Simulation summary

| crystal | space group | method | reflectance (450 nm) [%] | reflectance (550 nm) [%] | reflectance (633 nm) [%] | reflectance (650 nm) [%] |
|---|---|---|---|---|---|---|
| Nb2Au | No. 69 | r2SCAN | 58 | 59 | 64 | 64 |
| HfZrPt | No. 62 | r2SCAN | 43 | 48 | 50 | 49 |
| Mg5Pd4Au | No. 123 | r2SCAN | 62 | 64 | 75 | 78 |
| MgZr2In | No. 139 | r2SCAN | 48 | 48 | 48 | 49 |
| Sc4SnC2Te | No. 187 | r2SCAN | 36 | 46 | 53 | 52 |
| Hf4PtGe | No. 124 | r2SCAN | 48 | 51 | 51 | 51 |
| Mg3TiPt4 | No. 123 | r2SCAN | 57 | 59 | 64 | 65 |
| Pd3AuP8 | No. 148 | r2SCAN | 55 | 54 | 51 | 51 |
| Sc4PS3 | Cmmm | r2SCAN | 16 | 14 | 46 | 54 |
| TaSe2 | P63mc | r²SCAN+rVV10 | 21 | 34 | 50 | 52 |
| MgZr2Al | No. 123 | r2SCAN | 50 | 51 | 52 | 53 |
| Sc4Ru3Ga | R-3m | r2SCAN | 41 | 41 | 50 | 51 |
| Ca2La2Co | No. 123 | r2SCAN | 53 | 56 | 56 | 57 |
| Y5PdGa2 | No. 55 | r2SCAN | 44 | 51 | 57 | 57 |
| Ca2Rh3IrGe4 | No. 115 | r2SCAN | 40 | 46 | 48 | 49 |
| CuGe2Te4 | P-42m | r²SCAN+rVV10 | 35 | 38 | 42 | 41 |
| SrLaIn2 | No. 47 | r2SCAN | 55 | 61 | 59 | 59 |
| La6Pt5 | No. 12 | r2SCAN | 22 | 62 | 67 | 67 |
| ordered LaTe0.5S0.5 | No. 166 | r²SCAN+rVV10 | 18 | 16 | 37 | 44 |
| ScFe4Zn | No. 216 | r2SCAN | 51 | 56 | 56 | 58 |
| Nb3InB2 | No. 194 | r2SCAN | 49 | 47 | 48 | 49 |
| CrRhO4 | Cmmm | r²SCAN+U | 26 | 20 | 20 | 21 |
| La3YNi8 | No. 160 | r2SCAN | 57 | 57 | 55 | 55 |
| Ca5Ge2Si | No. 140 | r2SCAN | 52 | 50 | 40 | 40 |